Formula & Space group & Method & Result \\
\hline
In2SiSeS2 & C2/m, no. 12 & r²SCAN+rVV10 & Si-site Vzz 1.85 ×10²¹ V/m²; (Vxx − Vyy)/Vzz at the Si site 0.96; Se-site Vzz 19.1 ×10²¹ V/m²; (Vxx − Vyy)/Vzz at the Se site 0.39 \\
La5Al & Cmmm, no. 65 & r²SCAN & Al-site Vzz -0.80 ×10²¹ V/m²; (Vxx − Vyy)/Vzz at the Al site 0.39; Al NQCC (absolute value) 2.83 MHz; max. NQR freq. (Al) 0.824 MHz \\
Cs3NaU3Se8 & R-3m, no. 166 & r²SCAN+rVV10 & Cs-site Vzz -11.5 ×10²¹ V/m²; (Vxx − Vyy)/Vzz at the Cs site 0.74; Cs NQCC (absolute value) 0.953 MHz; max. NQR freq. (Cs) 0.192 MHz; Na-site Vzz 0.31 ×10²¹ V/m²; (Vxx − Vyy)/Vzz at the Na site 0.00 \\
BaAg2InSn & Imm2, no. 44 & r²SCAN & Ba-site Vzz -5.12 ×10²¹ V/m²; (Vxx − Vyy)/Vzz at the Ba site 0.40; Ba NQCC (absolute value) 29.2 MHz; max. NQR freq. (Ba) 15.0 MHz; In-site Vzz -4.90 ×10²¹ V/m²; (Vxx − Vyy)/Vzz at the In site 0.25 \\